Simulation summary

crystal  symmetry  method  result
Ga2Al3As5  Cm  r2SCAN  conventional cell volume 456.5 Å³; number of formula units Z 2
MnV3(PO4)4  Pm  r2SCAN  unit cell volume 276.2 Å³; number of atoms in the cell 24; volume per atom 11.51 Å³
boron monosulfide (BS)  P2/m  r2SCAN  cell volume V (Z = 24) 661.9 Å³
Mg4As2S  P3m1  LDA  volume of the unit cell (Z = 1) 185.7 Å³
ordered GaSe0.5S0.5  P63mc  PBE+D3  unit-cell volume (8 atoms) 191.0 Å³
BeLi2Br4  I-42m  rSCAN  unit-cell volume (Z = 2) 367.2 Å³
ZrTi3Fe8Si4  Pm-3m  r2SCAN  unit cell volume 186.1 Å³; number of formula units Z 1
Hf4S5  I4/mmm  r2SCAN+rVV10  unit cell volume 328.3 Å³; number of formula units Z 2
UCoSn5  P4/mmm  PBEsol  volume of the unit cell 152.8 Å³; number of formula units Z 1
Pb2Cd3SnS6  P3m1  HSE06  conventional cell volume 275.5 Å³; number of atoms in the cell 12
HfCoNiSi2  Cccm  r2SCAN  unit cell volume 263.1 Å³; number of atoms in the cell 20
Ag4Ga7Al  Amm2  PET-OMat-S (machine-learned potential)  unit cell volume 481.4 Å³; number of formula units Z 2
Cs2Ba3S4  C2/m  r2SCAN+rVV10  volume of the conventional unit cell (18 atoms) 719.3 Å³
tetragonal cadmium diphosphide  -  r2SCAN  volume of the unit cell 560.9 Å³; number of atoms in the cell 24; volume per atom 23.37 Å³
InGaSeTe  R3m  r2SCAN+D3(BJ)  cell volume V (hexagonal axes, 12 atoms) 359.7 Å³; volume per atom 29.97 Å³
CsK2Mo3F12  R-3m  r2SCAN+U  cell volume V (hexagonal axes) 1015 Å³; number of formula units Z 3; volume per atom 18.80 Å³
HgAsP  I212121  PET-OMAD-S (machine-learned potential)  volume of the unit cell 282.3 Å³; number of atoms in the cell 12
Sn5SSe4  I4/mmm  HSE06  unit cell volume 532.5 Å³; number of formula units Z 2
BaTa2O6  Pbam  HISS  volume of the unit cell (Z = 2) 246.6 Å³; volume per atom 13.70 Å³
Hf3RhCu2  P4/mmm  HSE06  unit cell volume (6 atoms) 102.7 Å³
Ba2PtGa  R3m  PBEsol  cell volume V (hexagonal axes, Z = 3) 438.2 Å³; volume per atom 36.52 Å³
FeMoCo16  C2/m  EAM (force field)  unit cell volume 411.8 Å³; number of formula units Z 2; volume per atom 11.44 Å³
(NH4)2Cu3(PO3F)4  P21/c  r2SCAN+rVV10  volume of the unit cell 658.7 Å³; number of atoms in the cell 66
In5Bi3S3  Pmm2  PET-OMAD-S (machine-learned potential)  unit-cell volume (Z = 1) 381.1 Å³